Computed values

orthorhombic BiCu (#51) | PBEsol with the coupling to phonons | electronic heat capacity coefficient γel: 2.38 mJ/(mol K²)